Simulation summary

At the r2SCAN with HSE06's shift level, amorphous Zn74In26 oxide (remark: a learned potential made the glass) shows a real part of the refractive index at 633 nm of 2.146.
According to r2SCAN with HSE06's shift, non-crystalline B72Si20C8 (2.234 g/cc) (remark: a learned potential made the glass; this method failed a lab check: refractive index) has a real part of the refractive index at 633 nm of 3.300.
At the r2SCAN with HSE06's shift level, non-crystalline 71.8SnO2–10.6Ga2O3–7.1In2O3–10.6ZnO (mol%) (remark: a learned potential made the glass) shows a real part of the refractive index at 633 nm of 2.061.
According to r2SCAN with HSE06's shift, amorphous Zn79Ga21 oxide (remark: a learned potential made the glass) has a real part of the refractive index at 633 nm of 2.003.
At the r2SCAN with HSE06's shift level, non-crystalline 39.9Ga2O3–60.1SnO2 (mol%) (remark: a learned potential made the glass) shows a real part of the refractive index at 633 nm of 1.981.